DFT results

Formula & Space group & System & Theory & Remark & Result \\
\hline
brannerite-type ZnV2O6 & C2/m & Zn on V's site, in the growth that favours it most & r2SCAN with HSE06 band edges & further charges may be stable & E$_{form}$ at the VBM (q = +1) 3.78 eV; E$_{form}$ at the VBM (q = 0) 4.26 eV; E$_{form}$ at the VBM (q = -1) 6.42 eV; E$_{form}$ at the VBM (q = -2) 8.46 eV; E$_{form}$ at the VBM (q = -3) 10.53 eV \\
HgCs$_2$F$_6$ & No. 186 & - & r²SCAN & - & ΔE$_{hull}$ 0.0 meV per atom; E$_{coh}$ 2.81 eV atom⁻¹; volumetric mass density 5.29 g/cm³; E$_{form}$ (SOC) -2.037 eV atom⁻¹ \\
Ni$_9$CrV$_2$ & No. 123 & - & r²SCAN & - & ε$_2$ at 3 eV excluding the intraband (Drude) term 20; ε$_2$ at 5 eV excluding the intraband (Drude) term 6.3 \\
Ga$_2$ZnBaGe & No. 119 & - & PET-MAD-S 1.6 (machine-learned potential) & - & cell volume per atom 22.0 A^3/atom \\